[r2SCAN] lead cadmium tin sulfide Pb2Cd3SnS6 (space group No. 156): unit-cell volume (12 atoms) = 275.9 Å³, volume per atom = 22.99 Å³
[PET-MAD-S 1.6 (machine-learned potential)] wurtzite AlN (space group P63mc): volume of the unit cell (Z = 2) = 41.62 Å³, volume per atom = 10.41 Å³
[SevenNet-l3i5+D3(BJ) (machine-learned potential)] Mo2WS5Te (space group No. 156): cell volume = 164.0 Å³, number of atoms in the cell = 9, volume per atom = 18.22 Å³
[PET-OMAD-S (machine-learned potential)] AlGaMgO4 (space group R3m): unit cell volume (hexagonal axes, 21 atoms) = 217.5 Å³
[optPBE-vdW] strontium calcium telluride SrCa2Te3 (space group No. 15): unit-cell volume (Z = 4) = 829.5 Å³
[LDA] calcium zinc germanide CaZnGe (space group No. 63): volume of the unit cell = 242.4 Å³, number of formula units Z = 4
[r2SCAN] holmium silver bismuth telluride HoAg2BiTe4 (space group No. 6): cell volume (Z = 1) = 257.4 Å³
[r2SCAN] MgPb2HgSe4 (space group I-42m): volume of the unit cell = 536.1 Å³, number of atoms in the cell = 16
[r2SCAN] Y6NiSiGe (space group P-6): unit cell volume (Z = 1) = 224.7 Å³, volume per atom = 24.96 Å³
[HSEsol] potassium yttrium cadmium telluride KYCd2Te4 (space group No. 12): unit-cell volume = 564.8 Å³, number of formula units Z = 2, volume per atom = 35.30 Å³
[LDA] GeBi4Te7 (space group No. 164): unit cell volume = 378.4 Å³, number of formula units Z = 1, volume per atom = 31.53 Å³
[r2SCAN+rVV10] Na2PbGeTe3Se (space group Cm): cell volume V (Z = 2) = 470.2 Å³